| compound | space group | case | functional | remark | result |
|---|---|---|---|---|---|
| Ag₄P₂S₇ | C2/c, #15 | As_S, 4e site (0, -0.0, 0.25) | r2SCAN with HSE06 band edges | - | emission width at 300 K (electron capture at charge 0) 0.29 eV |
| Na₂MgSi₅O₁₂ clinopyroxene | - | Tb_Na, Wyckoff position 2f (0.5, 0.46, 0.25) | r2SCAN with HSE06 band edges | further charges may be stable | emission width at 300 K (hole capture at charge 0) 1.06 eV |
| cubic cadmium sulfide | F-43m, #216 | Feᵢ | HSE06 | further charges may be stable | emission width at 300 K (hole capture at charge +1) 0.54 eV |
| rubidium disulfide (Rb₂S₂) | P-62m, #189 | Br_S, 4h site at (1/3, 2/3, 0.18) | r2SCAN+rVV10 with HSE06 band edges | - | emission width at 300 K (electron capture at charge 0) 0.50 eV |
| double perovskite La₂MgPtO₆ | - | Pt_Mg | r2SCAN with HSE06 band edges | - | emission width at 300 K (electron capture at charge +2) 0.44 eV |
| MgB₁₂C₂ | Imma, #74 | Va_B, Wyck. 8h, x/a = 0, y/b = 0.09, z/c = 0.68 | r2SCAN with HSE06 band edges | - | emission width at 300 K (hole capture at charge -1) 0.35 eV |
| titanite-type CaGe2O5 | C2/c | Ge on Ca's site | r2SCAN with HSE06 band edges | further charges may be stable | emission width at 300 K (electron capture at charge +2) 0.77 eV |
| Ca3AlP3 | Pnma | Li on Ca's site, site 4c at 0.27 0.25 0.29 | r2SCAN with HSE06 band edges | - | emission width at 300 K (electron capture at charge 0) 0.31 eV |
| CdSiAsP | I212121 | P vacancy | r2SCAN with HSE06 band edges | further charges may be stable | emission width at 300 K (electron capture at charge 0) 0.28 eV |
| clinopyroxene CaZnGe2O6 | C2/c | Li on Ca's site | r2SCAN with HSE06 band edges | further charges may be stable | emission width at 300 K (electron capture at charge 0) 0.66 eV |
| 3C-SiC | F-43m | V on Si's site | r2SCAN with HSE06 band edges | further charges may be stable | emission width at 300 K (hole capture at charge 0) 0.39 eV |
| KNaS | Pnma, #62 | Tb_Na | r2SCAN with HSE06 band edges | further charges may be stable | emission width at 300 K (hole capture at charge +1) 0.47 eV |
| CsCdBr3 | P63/mmc | interstitial Cs | r2SCAN+rVV10 with HSE06 band edges | further charges may be stable | emission width at 300 K (hole capture at charge 0) 0.59 eV |
| YBi(PO4)2 | I-4m2 | N on O's site, site 8i at 0.17 0 0.66 | r2SCAN with HSE06 band edges | - | emission width at 300 K (electron capture at charge 0) 0.81 eV |
| Zn₄V₂O₉ | P2₁, #4 | Cl_O, 2a position with (x, y, z) = (0.01, 0.18, 0.08) | r2SCAN with HSE06 band edges | further charges may be stable | emission width at 300 K (hole capture at charge 0) 0.65 eV |
| BaCu₂GeSe₄ | P3₁21, #152 | Sb_Ge | r2SCAN+rVV10 with HSE06 band edges | - | emission width at 300 K (hole capture at charge 0) 0.24 eV |
| Ba₃HfF₁₀ | Cmcm, #63 | Sm_Ba, Wyckoff position 4c at (0, 0.11, 0.25) | r2SCAN with HSE06 band edges | further charges may be stable | emission width at 300 K (hole capture at charge 0) 0.73 eV |
| alpha-V2O5 | Pmmn | Mo on V's site | r2SCAN+rVV10 with HSE06 band edges | further charges may be stable | emission width at 300 K (hole capture at charge 0) 0.51 eV |
| β-germanium diselenide | P2₁/c, #14 | Va_Ge, 4e site (0.17, 0.15, 0.28) | r2SCAN+rVV10 with HSE06 band edges | further charges may be stable | emission width at 300 K (hole capture at charge -2) 0.39 eV |
| ZnS | P3m1 | Zn on S's site, site 1b at 1/3 2/3 0.84 | r2SCAN with HSE06 band edges | - | emission width at 300 K (hole capture at charge +1) 0.42 eV |
| Zr3GeO8 | I-42m | Nb on Zr's site, site 2a at 0 0 0 | HSE06 | - | emission width at 300 K (hole capture at charge 0) 0.63 eV |
| orthorhombic calcium bismuth tantalate | - | Mn_Ta | r2SCAN with HSE06 band edges | further charges may be stable | emission width at 300 K (hole capture at charge -2) 0.70 eV |
| La₃SbS₆ | Cmc2₁, #36 | Sb_La, Wyckoff site 8b, x = 0.19, y = 0.4, z = 0.08 | r2SCAN+rVV10 with HSE06 band edges | further charges may be stable | emission width at 300 K (electron capture at charge +1) 0.36 eV |
| Ba₂CaBi₂ | Cmc2₁, #36 | Va_Bi, 4a position with (x, y, z) = (0, 0.18, 0.74) | r2SCAN+rVV10 with HSE06 band edges | - | emission width at 300 K (electron capture at charge +2) 0.26 eV |